Calculated properties

At the PBEsol+DMFT at 600 K with a fixed double counting level, Ni6InSn (space group #187) (double counting: fixed, kelvin: 600) shows a magnetic-ion share of the DMFT DOS at the gap edge where that share is smaller (0 if gapless or if a wide band sets the gap) of 0.0 %.
At the DFT-r2SCAN level, VZn(0 0 1) (space group #129) shows an E_surf of 1.41 J/m^2.
According to DFT-PBEsol, Li (space group Im-3m) has an a-axis lattice constant of 3.433 Å, a density of 0.570 g/cm³, a nearest-neighbor distance averaged over all atoms of 2.973 Å, a d_min(Li–first shell) of 2.973 Å and a longest Li bond length in the first coordination shell of 2.973 Å. Experiment gives it a = 3.51 Å (bcc, higher-temperature allotrope) and a density of 0.534 g/cm³ (at STP).
At the DFT-PBE level, strontium disilicide (space group #191) (wavelength: 800, thickness: 10) shows a minimum ħω_p over polarizations of 3.40 eV, a spectral reflectance at 800 nm of 74 %, a −Re(ε)/Im(ε) at a wavelength of 800 nm of 1.66, a lightness L* of 74, a CIELAB a* of 15 and a b* color value (+ yellow, − blue) of 11.
At the DFT-PBEsol level, AgAlSi (space group #129) shows a DOS near EF (about ±0.2 eV) of 0.281 states/eV per atom, an isotropically averaged Drude plasma energy of 5.532 eV, an intraband plasma frequency ωp (E ∥ ab) of 6.113 eV, a direction-averaged resistivity scaling figure of merit (ρ0λ) of 14.58 10⁻¹⁶ Ω m², a (ρλ)_ab of 12.17 10⁻¹⁶ Ω m² and a c-axis resistivity scaling figure of merit (ρ0λ) of 24.16 10⁻¹⁶ Ω m².
According to DFT-PBE, In2MoO4 (space group #15) has a V/N of 27.4 A^3/atom.
According to DFT-HSE06, antiperovskite Ca3SnO (space group Pm-3m) has a calculated minimum direct energy gap of 0.37 eV.
At the r2SCAN+U level, NbV3O6 (space group R32) shows a density of 5.26 g/cm³ and a decomposition energy ΔEd (compound minus competing phases) of 22 meV atom⁻¹.
At the DFT-PBEsol level, LaAl4 (space group #139) shows a phonon-induced electrical resistivity parallel to the basal plane at 300 K of 21.92 μΩ-cm, a phonon contribution to the c-axis resistivity at 300 K of 16.53 μΩ-cm, a λe-ph of 0.447 and an electronic mean free path at T = 300 K of 7.098 nm.
According to PBE+D3(BJ), a free-standing 2D crystal of BiSbSe2Te (space group #160) (1 layer) has an energy of cleavage of 0.45 J/m^2.
According to DFT-PBEsol, Cd4Hg4S7Se (space group Pm) (-0.5% biaxial strain in the (001) plane) has an energy relative to the unstrained structure of 0.310 meV atom⁻¹ and a mean biaxial stress (tension positive) of -0.366 GPa.
According to DFT-PBE, Cs6EuTe4 (space group #215) has a ΔEf of -1.08 eV per atom.
According to DFT-r2SCAN, LaFe3(BO3)4 (space group R32) has a density of 4.38 g/cm³, a decomposition energy ΔEd (compound minus competing phases) of 37 meV atom⁻¹ and a cohesive energy of 6.25 eV per atom.
According to the RPA on formation and cohesion (on PBEsol's orbitals), Ni2Al (space group Pnma) has a ΔEf^RPA of -0.46 eV per atom.
According to DFT (LDA), ZrNbCN (space group #156) (on the lattice of VNbCN) has a DOS near EF (about ±0.2 eV) of 0.205 states/eV per atom and an average Fermi velocity of 5.569 10⁵ m/s.
According to r2SCAN+U, RbPdCrF6 (space group #74) has a density of 4.19 g/cm³ and a decomposition energy ΔEd (compound minus competing phases) of 10 meV atom⁻¹.